DFT results

CaMgSb (I4/mmm) | BEEF-vdW | volume of the conventional unit cell 328.6 Å³ | number of atoms in the cell 12
Au1 Cu5 P1 (P4/mmm) | PET-OMat-S (machine-learned potential) | unit cell volume (7 atoms) 95.07 Å³ | volume per atom 13.58 Å³
Al3 Ru1 Y2 (P63/mmc) | r²SCAN | unit cell volume (12 atoms) 230.2 Å³
Ag3 Cu2 Pd1 Sn2 (Pm) | SevenNet-0 (machine-learned potential) | unit cell volume (8 atoms) 137.5 Å³